Computed values

TaMo7 [I4/mmm] by optB88-vdW → cell volume V (Z = 2) 257.1 Å³, volume per atom 16.07 Å³
La3YSc3Se8 [R-3m] by r2SCAN+rVV10 → volume of the conventional unit cell (hexagonal axes, 45 atoms) 1134 Å³, volume per atom 25.20 Å³
Pt8GaGe2 [Immm] by PET-OMat-S (machine-learned potential) → unit-cell volume 348.8 Å³, number of atoms in the cell 22
Ba4Cu3SbO12 [R-3m] by r²SCAN → unit cell volume (hexagonal axes) 804.6 Å³, number of atoms in the cell 60
Y6C3Se2S [C2/m] by r2SCAN+SOC → cell volume V 475.8 Å³, number of formula units Z 2
NaAlSe2 [C2/c] by HSE → cell volume (Z = 4) 406.1 Å³, volume per atom 25.38 Å³
AcPtPuO6 [P-31c] by r²SCAN → cell volume (Z = 2) 278.5 Å³
V4Mn [R-3m] by MACE-MPA-0 (machine-learned potential) → unit cell volume (hexagonal axes) 191.3 Å³, number of formula units Z 3
NbMoCN [P3m1] by r²SCAN → unit cell volume (Z = 1) 41.88 Å³
ScPb [Cmcm] by GGA-PBEsol → unit cell volume 195.7 Å³, number of atoms in the cell 8
AuBiTe3 [Cmc21] by GGA-PBEsol → unit cell volume (20 atoms) 672.7 Å³
La2Ir3CuGa4 [P-4m2] by r²SCAN → cell volume (Z = 1) 188.4 Å³, volume per atom 18.84 Å³
rocksalt YS [Fm-3m] by r²SCAN → unit-cell volume (Z = 4) 168.8 Å³, volume per atom 21.10 Å³
CaW4Ru45Os6 [P3m1] by r²SCAN → unit cell volume (56 atoms) 775.0 Å³
La4YN5 [I4/m] by r²SCAN → volume of the conventional unit cell 357.0 Å³, number of atoms in the cell 20, volume per atom 17.85 Å³
Ni2TiS4 [P2/m] by r²SCAN → cell volume V (7 atoms) 112.8 Å³
TaB2 [Pmmn] by GGA-PBEsol → volume of the unit cell 61.89 Å³, number of atoms in the cell 6
CsCl-type CsBr [Pm-3m] by PBE+D3 → unit cell volume 84.69 Å³, number of atoms in the cell 2, volume per atom 42.34 Å³
TaMo [P4/nmm] by EAM (force field) → conventional cell volume (4 atoms) 66.61 Å³
K2LiP [R3m] by optB88-vdW (remark: doubtful: it relaxed to a cell whose proportions differ from the given one's by over 8%) → unit-cell volume (hexagonal axes) 328.3 Å³, number of atoms in the cell 12
RbInBr4 [P21/c] by r²SCAN → unit cell volume 421.9 Å³, number of formula units Z 2
Sc4FeCo [I422] by HISS → conventional cell volume 222.6 Å³, number of formula units Z 2
IrNi3Au6Al2 [P3m1] by GGA-PBEsol → unit cell volume (Z = 1) 186.1 Å³
CaZnOS [P63mc] by r2SCANh → unit cell volume (Z = 2) 138.0 Å³
ZrS [P4/nmm] by GGA-PBE → conventional cell volume (4 atoms) 71.96 Å³, volume per atom 17.99 Å³
TaAs2 [P6222] by r²SCAN → conventional cell volume 150.3 Å³, number of atoms in the cell 9
PbMgSSe [P4/mmm] by r²SCAN → cell volume V 96.63 Å³, number of formula units Z 1
TlO(OH) [R3m] by r2SCAN+rVV10 → cell volume (hexagonal axes, Z = 3) 147.4 Å³
CoPdS3 [R3c] by r²SCAN → cell volume V (hexagonal axes, 30 atoms) 474.9 Å³
Am3O3S [R-3] by r²SCAN → unit cell volume (hexagonal axes) 817.7 Å³, number of atoms in the cell 42
SrLaMn4O7 [P21] by PBE+U → unit-cell volume (Z = 2) 391.3 Å³
PbRuF6 [R-3] by GGA-PBEsol → unit cell volume (hexagonal axes) 395.8 Å³, number of atoms in the cell 24